Calculated properties

r2SCAN meta-GGA run on LaFeSi [P4/nmm] finished: E_hull = 62 meV per atom, cohesion energy = 4.90 eV atom⁻¹, density of states at the Fermi level = 0.74 per eV per atom, Sommerfeld parameter γ from the bare DOS at EF = 5.22 mJ/(mol K²), ρ = 5.97 g/cm3
r2SCAN+U run on monoclinic LiVO2 [#12] finished: constant-volume heat capacity (Cv, 50 K) = 4.0 J/(mol K), constant-volume heat capacity (Cv, 100 K) = 21.6 J/(mol K), constant-volume heat capacity (Cv, 200 K) = 57.2 J/(mol K), constant-volume heat capacity (Cv, 298 K) = 75.6 J/(mol K), constant-volume heat capacity (Cv, 600 K) = 92.8 J/(mol K), constant-volume heat capacity (Cv, 1000 K) = 97.2 J/(mol K)
r2SCAN meta-GGA run on monoclinic Ba5PtAg [#11] finished: E_hull = 47 meV per atom, cohesion energy = 3.04 eV atom⁻¹, density of states at the Fermi level = 0.91 per eV per atom, Sommerfeld parameter γ from the bare DOS at EF = 14.98 mJ/(mol K²), ρ = 4.83 g/cm3, heat of formation with spin-orbit effects included = -0.340 eV atom⁻¹
r2SCAN meta-GGA run on tetragonal Fe2CoZnN [#123] finished: E_hull = 81 meV per atom, cohesion energy = 4.14 eV atom⁻¹, density of states at the Fermi level = 0.54 per eV per atom, Sommerfeld parameter γ from the bare DOS at EF = 6.30 mJ/(mol K²), ρ = 7.73 g/cm3